First-principles data

We ran DFT (PBEsol) on TiHfSi (P4/nmm, #129) (+0.8% uniaxial deformation along [110]) and found that its lowest q = 0 optical phonon frequency ν_opt (minus sign if imaginary) is 106.0 cm⁻¹.

We ran HSE06 hybrid DFT on Fe3MoSi2 (P4/mmm, #123) (+0.8% uniaxial deformation along [001]) and found that its lowest q = 0 optical phonon frequency ν_opt (minus sign if imaginary) is 144.0 cm⁻¹.

We ran SevenNet-l3i5 (machine-learned potential) on Hf4O2AsTe (P-6m2, #187) (remark: doubtful: it relaxed to a cell whose proportions differ from the given one's by over 8%) and found that its lowest q = 0 optical phonon frequency ν_opt (minus sign if imaginary) is 39.85 cm⁻¹.

We ran r2SCAN meta-GGA on Hf3N4 (Pnma) and found that its lowest q = 0 optical phonon frequency ν_opt (minus sign if imaginary) is 46.13 cm⁻¹.

We ran DFT (PBEsol) on AlInCaSe4 (I-4, #82) and found that its lowest q = 0 optical phonon frequency ν_opt (minus sign if imaginary) is 64.67 cm⁻¹, its mean clamped-ion dielectric constant is 6.327, its isotropically averaged refractive index n(λ → ∞) is 2.515 and its birefringence n∥ − n⊥ relative to the optic axis is -0.124.

When Zn2Pb2SnS5 (R3m) is calculated with DFT (PBEsol), the lowest q = 0 optical phonon frequency ν_opt (minus sign if imaginary) is -26.40 cm⁻¹.

We ran PET-MAD-S 1.6 (machine-learned potential) on MoWC (P-3m1, #164) and found that its lowest q = 0 optical phonon frequency ν_opt (minus sign if imaginary) is 65.18 cm⁻¹.

We ran r2SCAN meta-GGA on NaLaS2 (R-3m) and found that its lowest q = 0 optical phonon frequency ν_opt (minus sign if imaginary) is 110.6 cm⁻¹.

When Sb2S2Se (R-3m, #166) (under 4.5 GPa pressure) is calculated with r²SCAN+D3(BJ), the lowest q = 0 optical phonon frequency ν_opt (minus sign if imaginary) is 63.10 cm⁻¹.

We ran r2SCAN meta-GGA on stannite-type HgCu2SiTe4 (+1.6% uniaxial deformation along [100]) and found that its lowest q = 0 optical phonon frequency ν_opt (minus sign if imaginary) is 35.74 cm⁻¹.

We ran DFT (PBEsol) on Ba2Mn4PbGe3 (Amm2) and found that its lowest q = 0 optical phonon frequency ν_opt (minus sign if imaginary) is 64.23 cm⁻¹.

When PdKRbBr4 (Pmmm, #47) (under 3 GPa pressure) is calculated with HSE06 hybrid DFT, the lowest q = 0 optical phonon frequency ν_opt (minus sign if imaginary) is 67.34 cm⁻¹.

We ran PET-OMat-S (machine-learned potential) on rock-salt CdSe (+2% equibiaxial strain in (001), other strain components zero) and found that its lowest q = 0 optical phonon frequency ν_opt (minus sign if imaginary) is 41.69 cm⁻¹.

When Ta2ZrCN2 (P3m1) is calculated with HSE06 hybrid DFT, the lowest q = 0 optical phonon frequency ν_opt (minus sign if imaginary) is 93.89 cm⁻¹.

When ordered Ta0.5Nb0.5Bi (Pmm2, #25) (-1% biaxial strain parallel to (010)) is calculated with r2SCAN meta-GGA, the lowest q = 0 optical phonon frequency ν_opt (minus sign if imaginary) is 39.16 cm⁻¹.

We ran DFT (PBEsol) on MgWRh2 (P4/mmm) (+3% biaxial strain in the (100) plane) and found that its lowest q = 0 optical phonon frequency ν_opt (minus sign if imaginary) is 123.9 cm⁻¹.

We ran SevenNet-l3i5 (machine-learned potential) on PbPt2Sc (Fm-3m, #225) (constrained to the ScCo2Pb lattice) and found that its lowest q = 0 optical phonon frequency ν_opt (minus sign if imaginary) is 98.55 cm⁻¹.

When AlS (P63/mmc) is calculated with sX-LDA, the lowest q = 0 optical phonon frequency ν_opt (minus sign if imaginary) is 23.50 cm⁻¹.

When ordered EuHf0.5Zr0.5P2 (P2/m, #10) is calculated with MACE-MPA-0 (machine-learned potential) (remark: not the ground state), the lowest q = 0 optical phonon frequency ν_opt (minus sign if imaginary) is 83.23 cm⁻¹.

We ran rVV10 on PtTi2S3Se3 (P3m1) and found that its lowest q = 0 optical phonon frequency ν_opt (minus sign if imaginary) is 24.47 cm⁻¹.

We ran HSE06 hybrid DFT on SnInLaCa (Amm2, #38) and found that its lowest q = 0 optical phonon frequency ν_opt (minus sign if imaginary) is 64.59 cm⁻¹.

We ran DFT (PBEsol) on SnGaAgO4 (I-4, #82) and found that its lowest q = 0 optical phonon frequency ν_opt (minus sign if imaginary) is 40.92 cm⁻¹.

We ran DFT (PBEsol) on ScCs2Cl5 (P4/mmm, #123) and found that its lowest q = 0 optical phonon frequency ν_opt (minus sign if imaginary) is 39.99 cm⁻¹, its mean clamped-ion dielectric constant is 2.766, its isotropically averaged refractive index n(λ → ∞) is 1.663 and its birefringence n∥ − n⊥ relative to the optic axis is 0.063.

When Al3Zn3Ag2 (R32, #155) is calculated with DFT (PBEsol), the lowest q = 0 optical phonon frequency ν_opt (minus sign if imaginary) is 63.89 cm⁻¹.